Simulation summary

According to HSE, CsSbF6 [Fm-3m] has a total magnetic moment per atom of 0.00 μB/atom.
At the revPBE+D3(BJ) level, Ga2InAlSb4 [P-4m2] (SL with (m, n) = (1, 1)) (remark: doubtful: it includes the strain energy of another functional's geometry) shows a ΔHf of -0.03 eV atom⁻¹.
At the r²SCAN level, Co2ThB2 [I4/mmm] shows a mass per unit volume of 9.80 g/cc, an E_compound − E_competing phases of -70 meV atom⁻¹, a cohesive energy of the solid of 6.03 eV atom⁻¹ and a density of states at the Fermi level of 0.33 per eV per atom.
At the r²SCAN level, CuLa [Pm-3m] shows a mass per unit volume of 6.93 g/cc, an E_compound − E_competing phases of 53 meV atom⁻¹, a cohesive energy of the solid of 4.02 eV atom⁻¹ and a density of states at the Fermi level of 0.68 per eV per atom.
According to r2SCAN+rVV10, Pt3K2O8 [R-3m] (spin-paired calculation) has a ΔHf of -0.92 eV atom⁻¹.
According to a learned potential, quasi-harmonic to first order, on a structure that the potential relaxed and DFT didn't, Au3Y3Sb4 [I-43d] has a mean linear thermal expansivity at 300 K calculated with a machine-learned force field (MLFF) of 11.3 10⁻⁶/K, a MLIP-predicted mean CLTE, 300 K to 1000 K of 11.5 10⁻⁶/K, an average Grüneisen parameter at 300 K from a machine-learning potential of 1.88, a MLIP-predicted isochoric thermal pressure coefficient at 300 K of 3.22 MPa/K, a linear thermal expansion coefficient along the a axis at 300 K from a machine-learning potential of 11.3 10⁻⁶/K and a coefficient of thermal expansion in the b direction at 300 K calculated with a machine learning interatomic potential of 11.3 10⁻⁶/K.
According to r2SCAN+U, NiK3F6 [I4/mmm] has a volume per atom of 16.0 Å^3/atom.
According to LDA, a nanosheet of ZrHfS4 [P2/m] (thickness of 2 layers) has a cleavage energy Ecl of 0.30 J m⁻².
At the r2SCAN+rVV10 level, ZrNiS2 [P2/m] shows a mass per unit volume of 5.28 g/cc, a cohesive energy of the solid of 5.63 eV atom⁻¹ and a density of states at the Fermi level of 0.10 per eV per atom.
At the r2SCAN+U level, CaFeO3 [Pnma] shows a total magnetic moment per atom of 0.80 μB/atom.
At the PBEsol on HSE06 bands with spin–orbit coupling level, CuAu-ordered AlGaN2 ((001)-plane biaxial strain: -1%) shows an electron mobility μ⊥ (perpendicular to the strained plane, T = 300 K) of 902.2 cm² V⁻¹ s⁻¹, a one-third of the trace of the hole mobility tensor at 300 K of 72.49 cm² V⁻¹ s⁻¹, a 300 K average hole mobility in the plane of the applied strain of 78.23 cm² V⁻¹ s⁻¹ and a hole mobility μh normal to the plane of strain at 300 K of 61.01 cm² V⁻¹ s⁻¹. In the lab, Al0.5Ga0.5N (alloy, P63mc) shows an electron mobility of 74 cm²/(V s) (film, 4.4e+18 carriers per cm³, n-type, Si-In co-doped). In the lab, Al0.5Ga0.5N (alloy, wurtzite, P63mc) shows a hole mobility of 2.7 cm²/(V s) (film, 2.2e+17 carriers per cm³, p-type, Mg-doped, on AlN/sapphire template).
According to r2SCAN+U, Na2Mn3O6 [C2/m] has a mass per unit volume of 4.16 g/cc.